Calculated properties

Cd17Te2 (space group P321) was studied in r²SCAN+rVV10, where its M_tot per f.u. equals 0.00 μB.
Within DFT-HSE06, rubidium lithium chromium bromide (Rb2LiCrBr6) (space group P-3m1, no. 164) (remark: other calculations of this phase find no net moment) is found to have a M_tot per f.u. of 3.0 μB.
Zr5TiMo12O47Se (space group P1, no. 1) was studied in r²SCAN+rVV10, where its M_tot per f.u. equals 0.00 μB.
Ti4Ir2C3 (space group P-3m1) was studied in DFT-r2SCAN, where its M_tot per f.u. equals 0.00 μB.
iron scandium oxide (FeSc3O6) (space group R-3, no. 148) was studied in DFT-r2SCAN (remark: the magnetic order is undecided), where its M_tot per f.u. equals 0.00 μB.
intermetallic V2CrW3Pt6 (space group C2/m, no. 12) was studied in DFT-HSE06 (remark: not the ground state), where its M_tot per f.u. equals 3.45 μB.
Within DFT-PBEsol, rutile VO2 is found to have a M_tot per f.u. of 0.99 μB.
Within mBEEF, intermetallic Mn2IrCo3Ga2 (space group P-4m2, no. 115) is found to have a M_tot per f.u. of 9.66 μB.
Within DFT-PBEsol, Ni2SiS3 (space group Imm2, no. 44) is found to have a M_tot per f.u. of 0.00 μB.
Within DFT-r2SCAN, Ni4GeSi (space group Pnma, no. 62) is found to have a M_tot per f.u. of 0.00 μB.
cesium silver indium telluride (Cs2AgIn3Te6) (space group C2/c, no. 15) was studied in r²SCAN+rVV10, where its M_tot per f.u. equals 0.00 μB.
Within r²SCAN+U, thulium vanadium oxide (TmVO3) (space group Pnma, no. 62) (remark: 4f moments left out) is found to have a M_tot per f.u. of 0.00 μB.